Simulation summary

formula	symmetry	system	method	remark	result
chalcopyrite Ga2AsP	I-42d	P vacancy	r2SCAN with HSE06 band edges	further charges may be stable	E(+1/−1) - E_VBM 0.80 eV; E_CBM - E(+1/−1) 1.25 eV; E(−1/−2) - E_VBM 1.78 eV; E_CBM - E(−1/−2) 0.27 eV; E(−2/−3) - E_VBM 1.79 eV; E_CBM - E(−2/−3) 0.26 eV
trigonal BaCu2SnS4 (copper barium tin sulfide)	P3_121	Sb incorporated on the Sn sublattice	r2SCAN with HSE06 band edges	-	E(+1/0) - E_VBM 0.89 eV; E_CBM - E(+1/0) 0.72 eV; E(0/−1) - E_VBM 0.99 eV; E_CBM - E(0/−1) 0.61 eV
Te2O5	P21	Cl on O's site, site 2a at 0.12 0.35 0.49	HSE06	-	E(+1/−1) - E_VBM 2.55 eV; E_CBM - E(+1/−1) 0.62 eV
monoclinic SrMoO4 (strontium molybdate)	P2_1/c	missing O atom, site 4e at 0.12 0.65 0.61	DD-RSH-CAM	further charges may be stable	E(+2/+1) - E_VBM 4.89 eV; E_CBM - E(+2/+1) 2.82 eV; E(+1/0) - E_VBM 5.50 eV; E_CBM - E(+1/0) 2.21 eV
low quartz (silicon dioxide)	-	interstitial F	PBE0	F_i can rearrange into a lower defect	E(0/−1) - E_VBM 2.44 eV
orthorhombic Sr2ZnS3	Pnma	Li incorporated on the Zn sublattice	r2SCAN with HSE06 band edges	-	E(0/−1) - E_VBM 0.55 eV; E_CBM - E(0/−1) 2.82 eV
monoclinic ZrO2	P21/c	Sc on Zr's site next to Si on Zr's site	PBE0	-	E(0/−1) - E_VBM 1.27 eV
zincblende gallium(III) nitride	-	Ga antisite on the N site	HSE06	further charges may be stable	E(0/−1) - E_VBM 2.79 eV
Si42.86N57.14 glass (at.%)	-	P incorporated on the N site, mean over sites	r2SCAN	the same calculation in HSE06 failed its lab check in oxides; a learned potential made the glass	E(+1/0) - E_VBM 0.53 eV; E(0/−1) - E_VBM 2.49 eV
Sr20Ti20O60 glass	-	interstitial Na, mean over sites	r2SCAN	the same calculation in HSE06 failed its lab check; a learned potential made the glass	E(+1/0) - E_VBM 3.24 eV
orthorhombic ScTaO4 (scandium tantalate)	Pnc2	F incorporated on the O sublattice, site 4c at 0.19 0.21 0.29	HSE06	further charges may be stable	E(+1/0) - E_VBM 4.94 eV; E_CBM - E(+1/0) 0.31 eV
monoclinic In3AsP2	Cc	C incorporated on the P sublattice, site 4a at 0.38 0.42 0.13	r2SCAN+rVV10 with HSE06 band edges	-	E(0/−1) - E_VBM 0.03 eV; E_CBM - E(0/−1) 1.04 eV
tetragonal CdZnSe2	P-4m2	interstitial H	r2SCAN+rVV10 with HSE06 band edges	-	E(+1/−1) - E_VBM 1.46 eV; E_CBM - E(+1/−1) 0.38 eV
rhombohedral In6WO12	R-3	In antisite on the W site	r2SCAN with HSE06 band edges	further charges may be stable	E(+1/0) - E_VBM 0.69 eV; E_CBM - E(+1/0) 3.01 eV; E(0/−3) - E_VBM 1.50 eV; E_CBM - E(0/−3) 2.20 eV
monoclinic Zn2Sn2AsP3	C2	missing Zn atom	HSE06	-	E(+2/+1) - E_VBM 0.44 eV; E_CBM - E(+2/+1) 0.96 eV
Al2(CN2)3	R-3c	O on N's site	DD-RSH-CAM	further charges may be stable	E(+1/0) - E_VBM 3.76 eV; E_CBM - E(+1/0) 1.79 eV; E(0/−1) - E_VBM 3.81 eV; E_CBM - E(0/−1) 1.74 eV
cubic yttria	Ia-3	Zn incorporated on the Y sublattice	PBE0	the host may rearrange around Zn_Y(+1); the host may rearrange around Zn_Y(+2)	E(+2/+1) - E_VBM 0.59 eV
rutile magnesium fluoride	-	missing F atom	HSE06	-	E(+1/0) - E_VBM 7.06 eV; E_CBM - E(+1/0) 2.41 eV; E(0/−1) - E_VBM 8.21 eV; E_CBM - E(0/−1) 1.26 eV
Ga2AlN3	Imm2	N on Ga's site	HSE06	-	E(+2/+1) - E_VBM 0.85 eV; E_CBM - E(+2/+1) 2.91 eV; E(+1/0) - E_VBM 2.12 eV; E_CBM - E(+1/0) 1.65 eV; E(0/−1) - E_VBM 2.35 eV; E_CBM - E(0/−1) 1.42 eV
Ba2SrO3	Immm	Cr on Sr's site	HSE06	-	E(+3/+2) - E_VBM 0.91 eV; E_CBM - E(+3/+2) 2.64 eV; E(+2/+1) - E_VBM 2.00 eV; E_CBM - E(+2/+1) 1.54 eV; E(+1/0) - E_VBM 2.66 eV; E_CBM - E(+1/0) 0.88 eV
monoclinic Cu2MgSiTeSe3	Cm	N incorporated on the Se sublattice, site 2a at 0.89 0 0.74	HSE06	further charges may be stable	E(0/−1) - E_VBM 0.42 eV; E_CBM - E(0/−1) 1.36 eV
diamond-cubic germanium	-	Ge vacancy adjacent to a substitutional C dopant	r2SCAN	-	E(0/−1) - E_VBM 0.09 eV; E(−1/−2) - E_VBM 0.25 eV; E(−2/−3) - E_VBM 0.47 eV
orthorhombic ruthenium sesquisilicide	-	Sb incorporated on the Si sublattice, site 8d at 0.13 0.4 0.4	r2SCAN with HSE06 band edges	further charges may be stable	E(+1/0) - E_VBM 1.09 eV; E_CBM - E(+1/0) 0.01 eV
monoclinic HgCdO2	C2/m	missing O atom	r2SCAN with HSE06 band edges	further charges may be stable; The perfect crystal gains by a distortion that a defect or a carrier set off in another calculation, so it is probably unstable at 0 K, and these numbers are for the undistorted form	E(+1/0) - E_VBM 0.71 eV; E_CBM - E(+1/0) 1.22 eV